DFT results

## triclinic Zn₄Al₃GaAs₄O₄ [P1, triclinic]
DFT-PBEsol results
volume of the conventional unit cell (16 atoms): 260.7 Å³

## cubic Te [Pm-3m, cubic]
DFT-r2SCAN results
volume of the unit cell: 32.36 Å³
number of atoms in the cell: 1